{"formula": "ZrTiFe4", "sg": "F-43m", "case": "double counting: fixed, bands: pbesol, kelvin: 300", "xc": "PBEsol+DMFT at 300 K with a fixed double counting", "spectral weight on magnetic ions normalised to the total at the poorer edge of the DMFT energy gap, assigned 0 if there is no gap or a broad band sets it [%]": 0.00}
{"formula": "cubic LaSc3Co intermetallic", "sg": "#221", "xc": "r2SCAN", "electronic DOS at the Fermi energy [per eV per atom]": 0.98}
{"formula": "orthorhombic calcium manganese antimonide Ca2MnSb2", "sg": "#36", "xc": "r2SCAN+rVV10", "Mn-site Vzz [×10²¹ V/m²]": 1.82, "Mn quadrupolar asymmetry parameter ηQ": 0.84, "unsigned quadrupole coupling constant (QCC) of Mn [MHz]": 14.5, "highest ν_NQR(Mn) [MHz]": 3.95}
{"formula": "TaCoRu2", "sg": "P4/mmm", "xc": "r2SCAN", "ωp [eV]": 5.29, "vF,rms [×10⁵ m/s]": 4.01, "ρ·λ [×10⁻¹⁶ Ω m²]": 7.73, "plasma frequency along the direction where it is lowest [eV]": 5.02, "largest principal plasma frequency [eV]": 5.79, "best-axis ρλ [×10⁻¹⁶ Ω m²]": 6.32}